Computed values

DFT (r2SCAN) gives TaLiTeO$_6$ [R3] a ΔE(VB1–VB2) of 0.00 eV. DFT (r2SCAN) predicts that anhydrite (CaSO$_4$) [Cmcm] has a ΔE(VB1–VB2) of 0.00 eV. DFT (r2SCAN) gives HgWO3F2 [P21/m] a ΔE(VB1–VB2) of 0.00 eV. r2SCAN+rVV10 gives Na$_4$SiSe$_4$ [Pnma] a ΔE(VB1–VB2) of 0.00 eV. r2SCAN+rVV10 predicts that CaSrAsCl [R3m] has a ΔE(VB1–VB2) of 0.00 eV. r2SCAN+rVV10 gives AgKCl$_2$ [Cmcm] a ΔE(VB1–VB2) of 0.13 eV. r2SCAN+rVV10 predicts that Zn$_2$CsSbBr$_8$ [R$\bar{3}$] has a ΔE(VB1–VB2) of 0.00 eV. DFT (r2SCAN) gives Nb$_4$Ti$_4$Ba$_3$O$_{21}$ [C2/c] a ΔE(VB1–VB2) of 0.00 eV. r2SCAN+rVV10 gives DyTbK$_2$Se$_4$ [P2/m] a ΔE(VB1–VB2) of 0.00 eV. r2SCAN+rVV10 gives Bi$_3$Ba$_6$As [P2$_1$/c] a ΔE(VB1–VB2) of 0.00 eV. r2SCAN+rVV10 gives Zn$_2$Tl$_2$CsCl$_7$ [R32] a ΔE(VB1–VB2) of 0.00 eV. DFT (r2SCAN) predicts that rhombohedral SmOF has a ΔE(VB1–VB2) of 0.47 eV. r2SCAN+rVV10 predicts that Hg₂KRb₂Cl₇ [I4/mmm] has a ΔE(VB1–VB2) of 0.00 eV. DFT (r2SCAN) predicts that Na2In2ZrS6 [C2/m] has a ΔE(VB1–VB2) of 0.05 eV. r2SCAN+rVV10 predicts that Cu2CdGeTe3Se [Cm] has a ΔE(VB1–VB2) of 0.03 eV. DFT (r2SCAN) gives BiLi$_3$O$_3$ [P$\bar{1}$] a ΔE(VB1–VB2) of 0.01 eV. DFT (r2SCAN) gives antifluorite Mg2Sn [Fm-3m] a ΔE(VB1–VB2) of 0.00 eV. r2SCAN+rVV10 gives GeS [R3m] a ΔE(VB1–VB2) of 2.61 eV. DFT (r2SCAN) gives CuBiO$_3$ [Pnma] a ΔE(VB1–VB2) of 0.00 eV. r2SCAN+rVV10 gives SrAs$_2$ [P2$_1$/c] a ΔE(VB1–VB2) of 0.22 eV. DFT (r2SCAN) gives SrBr$_2$·2H$_2$O [C2/c] a ΔE(VB1–VB2) of 0.00 eV. r2SCAN+rVV10 gives RbKThBr6 [P-31c] a ΔE(VB1–VB2) of 0.00 eV. DFT (r2SCAN) predicts that Lu$_2$Ba$_2$O$_5$ [Ima2] has a ΔE(VB1–VB2) of 0.08 eV. DFT (r2SCAN) predicts that yavapaiite-type BaSnP$_2$O$_8$ has a ΔE(VB1–VB2) of 0.06 eV.